Simulation summary

| compound | space group | system | theory | remark | result |
|---|---|---|---|---|---|
| Zn2Li3SbO6 | C2/m, No. 12 | cobalt-on-zinc substitution (Co_{Zn}) | r²SCAN with HSE06 band edges | - | zero phonon line (electron capture at charge +2) 3.71 eV; relaxation energy (electron capture at charge +2) 0.83 eV; mean phonon energy (electron capture at charge +2) 70 meV; lower bound on the Huang Rhys factor (electron capture at charge +2) 11.9; classical barrier to nonradiative capture (electron capture at charge +2) 2.47 eV; emission peak if radiative (electron capture at charge +2) 2.87 eV |
| Zn2YLaAs2O2 | P4mm, No. 99 | zirconium-on-yttrium substitution (Zr_{Y}) | r²SCAN with HSE06 band edges | - | zero phonon line (hole capture at charge 0) 1.24 eV; relaxation energy (hole capture at charge 0) 0.33 eV; mean phonon energy (hole capture at charge 0) 55 meV; lower bound on the Huang Rhys factor (hole capture at charge 0) 6.1; classical barrier to nonradiative capture (hole capture at charge 0) 0.62 eV; emission peak if radiative (hole capture at charge 0) 0.91 eV |
| cubic perovskite CaCsF3 | - | calcium-on-cesium antisite defect (Ca_{Cs}) | r²SCAN with HSE06 band edges | - | zero phonon line (hole capture at charge 0) 8.04 eV; relaxation energy (hole capture at charge 0) 1.89 eV; mean phonon energy (hole capture at charge 0) 30 meV; lower bound on the Huang Rhys factor (hole capture at charge 0) 63.5; emission peak if radiative (hole capture at charge 0) 6.15 eV |
| ZrKCsS3 | C2/c, No. 15 | fluorine-on-sulfur substitution (F_{S}), site 4e at 0 0.79 0.25 | r²SCAN+rVV10 with HSE06 band edges | further charges may be stable | zero phonon line (hole capture at charge 0) 2.19 eV; relaxation energy (hole capture at charge 0) 0.60 eV; mean phonon energy (hole capture at charge 0) 32 meV; lower bound on the Huang Rhys factor (hole capture at charge 0) 19.1; classical barrier to nonradiative capture (hole capture at charge 0) 1.04 eV; emission peak if radiative (hole capture at charge 0) 1.58 eV |
| SrGeO3 | P-1 | Cl on O's site, site 2i at 0.42 0.1 0.84 | r²SCAN with HSE06 band edges | - | zero phonon line (hole capture at charge -1) 3.45 eV; relaxation energy (hole capture at charge -1) 1.71 eV; mean phonon energy (hole capture at charge -1) 39 meV; classical barrier to nonradiative capture (hole capture at charge -1) 0.44 eV; emission peak if radiative (hole capture at charge -1) 1.74 eV; emission width at 300 K (hole capture at charge -1) 0.76 eV |
| Zn2Si2SbAs3 | C2, No. 5 | silicon-on-zinc antisite defect (Si_{Zn}) | r²SCAN with HSE06 band edges | further charges may be stable | zero phonon line (hole capture at charge +1) 0.76 eV; relaxation energy (hole capture at charge +1) 0.28 eV; mean phonon energy (hole capture at charge +1) 25 meV; lower bound on the Huang Rhys factor (hole capture at charge +1) 11.1; classical barrier to nonradiative capture (hole capture at charge +1) 0.21 eV; emission peak if radiative (hole capture at charge +1) 0.48 eV |
| Rb2NaAl6F21 | C2 | Ba on Rb's site | r²SCAN with HSE06 band edges | further charges may be stable; By its imaginary polar vibration the perfect crystal would distort at 0 K, and these numbers are for the undistorted form | zero phonon line (hole capture at charge 0) 8.31 eV; relaxation energy (hole capture at charge 0) 1.17 eV; mean phonon energy (hole capture at charge 0) 48 meV; lower bound on the Huang Rhys factor (hole capture at charge 0) 24.2; classical barrier to nonradiative capture (hole capture at charge 0) 10.90 eV; emission peak if radiative (hole capture at charge 0) 7.14 eV |
| AgAsTeO6 | P-31c | As on Te's site | r²SCAN with HSE06 band edges | further charges may be stable | zero phonon line (electron capture at charge 0) 1.44 eV; relaxation energy (electron capture at charge 0) 0.28 eV; mean phonon energy (electron capture at charge 0) 57 meV; lower bound on the Huang Rhys factor (electron capture at charge 0) 4.9; classical barrier to nonradiative capture (electron capture at charge 0) 1.21 eV; emission peak if radiative (electron capture at charge 0) 1.16 eV |
| Ruddlesden-Popper SnSr2O4 | I4/mmm, No. 139 | lithium-on-strontium substitution (Li_{Sr}) | r²SCAN with HSE06 band edges | - | zero phonon line (electron capture at charge 0) 3.34 eV; relaxation energy (electron capture at charge 0) 1.28 eV; mean phonon energy (electron capture at charge 0) 44 meV; lower bound on the Huang Rhys factor (electron capture at charge 0) 29.3; classical barrier to nonradiative capture (electron capture at charge 0) 0.83 eV; emission peak if radiative (electron capture at charge 0) 2.06 eV |
| AlF3 | P4/nmm, No. 129 | native aluminum interstitial (Al_{i}) | r²SCAN with HSE06 band edges | - | zero phonon line (hole capture at charge +2) 5.20 eV; relaxation energy (hole capture at charge +2) 3.68 eV; emission peak if radiative (hole capture at charge +2) 1.53 eV; emission width at 300 K (hole capture at charge +2) 1.12 eV |
| CaZnOS | P63mc | Eu on Ca's site | r²SCAN with HSE06 band edges | - | zero phonon line (electron capture at charge +1) 2.11 eV; relaxation energy (electron capture at charge +1) 0.60 eV; mean phonon energy (electron capture at charge +1) 54 meV; lower bound on the Huang Rhys factor (electron capture at charge +1) 11.0; classical barrier to nonradiative capture (electron capture at charge +1) 0.95 eV; emission peak if radiative (electron capture at charge +1) 1.51 eV |
| takedaite (Ca3B2O6) | - | boron vacancy defect (v_{B}) | r²SCAN with HSE06 band edges | - | zero phonon line (electron capture at charge -2) 3.61 eV; relaxation energy (electron capture at charge -2) 1.42 eV; mean phonon energy (electron capture at charge -2) 47 meV; lower bound on the Huang Rhys factor (electron capture at charge -2) 29.8; classical barrier to nonradiative capture (electron capture at charge -2) 0.85 eV; emission peak if radiative (electron capture at charge -2) 2.20 eV |